r2SCAN+rVV10 gives Cu2K2Te5 (space group #63) an energy above the hull (EAH) of 7 meV/atom, a cohesive energy of 3.02 eV atom⁻¹, a DOS at the Fermi level of 0.07 per eV per atom, an unrenormalised electronic heat capacity coefficient of 1.53 mJ/(mol K²), a density of 5.37 g cm⁻³ and a ΔEf with SOC of -0.503 eV atom⁻¹.
DFT (r2SCAN) gives ThTl3 (space group #221) an energy above the hull (EAH) of 0.0 meV/atom, a cohesive energy of 3.28 eV atom⁻¹, a DOS at the Fermi level of 0.65 per eV per atom, an unrenormalised electronic heat capacity coefficient of 6.12 mJ/(mol K²), a density of 12.65 g cm⁻³ and a ΔEf with SOC of -0.281 eV atom⁻¹. Measurements on ThTl3 (Pm-3m) find a density of 13.11 g/cm³ (L12, 298 K, X-ray powder diffraction).
DFT (r2SCAN) gives Au2CoLa4 (space group #12) an energy above the hull (EAH) of 61 meV/atom, a cohesive energy of 4.39 eV atom⁻¹, a DOS at the Fermi level of 0.89 per eV per atom, an unrenormalised electronic heat capacity coefficient of 14.77 mJ/(mol K²), a density of 8.28 g cm⁻³ and a ΔEf with SOC of -0.498 eV atom⁻¹.
DFT (r2SCAN) gives Ti2MoCu (space group P4/mmm) an energy above the hull (EAH) of 8 meV/atom, a cohesive energy of 4.85 eV atom⁻¹, a DOS at the Fermi level of 0.91 per eV per atom, an unrenormalised electronic heat capacity coefficient of 8.64 mJ/(mol K²) and a density of 7.03 g cm⁻³.